Within r2SCAN+rVV10, glassy HfO$_{2}$-SiO$_{2}$-Nb$_{2}$O$_{5}$-Y$_{2}$O$_{3}$ (32.1 mol% SiO$_{2}$, 14.2 mol% Nb$_{2}$O$_{5}$ and 9.3 mol% Y$_{2}$O$_{3}$, balance HfO$_{2}$) (remark: a learned potential made the glass) is found to have a harmonic heat capacity at 500 K of 0.470 J/(g K) and a harmonic heat capacity at 600 K of 0.490 J/(g K).
Within r2SCAN+D3(BJ), C$_{6}$Al$_{2}$Cl$_{10}$N$_{2}$S$_{4}$ [#2] (under an applied pressure of 6 GPa) (remark: doubtful: the cell isn't fully relaxed) is found to have a hole conductivity effective mass (directional harmonic mean) of 3.784 m_e.
Within r²SCAN, ZnPd$_{2}$Sr$_{6}$ [#162] is found to have a principal component of the electric field gradient at the strontium site of 4.73 ×10²¹ V/m², a (V$_{xx}$ − V$_{yy}$)/V$_{zz}$ at the Sr site of 0.84, an unsigned quadrupole coupling constant (QCC) of Sr of 34.8 MHz, a highest Sr NQR frequency of 5.46 MHz, a principal component of the electric field gradient at the palladium site of 0.14 ×10²¹ V/m² and a (V$_{xx}$ − V$_{yy}$)/V$_{zz}$ at the Pd site of 0.00.
Sc2Pt9Zn [P4/mmm] was studied in r²SCAN, where its reflectance at 450 nm equals 68 %, its reflectance at 550 nm equals 61 %, its reflectance at 633 nm equals 53 % and its reflectance at 650 nm equals 52 %.
Pu$_{2}$LaTl$_{3}$Te$_{6}$ [#12] was studied in r2SCAN+rVV10, where its E above hull equals 0.0 meV/atom, its cohesive energy per atom equals 3.95 eV/atom, its calculated density equals 7.68 g/cc and its energy of formation including the spin-orbit interaction equals -1.083 eV/atom.
Within r2SCAN+rVV10, Ti$_{4}$CrTe$_{8}$ [#12] is found to have a computed band gap with SOC of 0.00 eV.
Within r²SCAN, BiNdO$_{4}$ [#15] is found to have a ΔH$_{f}$ of -2.1 eV/atom.
Within r2SCAN+rVV10, AlNa$_{3}$Te$_{3}$ [#14] is found to have a bulk modulus B$_{0}$ of 19 GPa.
amorphous Zr0.7La0.3O1.85 on GaN was studied in dielectric-dependent PBE0 (remark: a learned potential made the glass), where its computed E$_{g}$ (insulator) equals 5.730 eV.
V$_{4}$TiS$_{8}$ [#194] was studied in HSE, where its computed lowest direct bandgap equals 0.50 eV.
Ti15RuN8 [Imm2] was studied in r²SCAN, where its net spin moment equals 0.0 μB/atom.
Al$_{2}$Pt$_{6}$Ni [#69] was studied in r²SCAN, where its resistivity × MFP, worst axis equals 25.6 ×10⁻¹⁶ Ω m².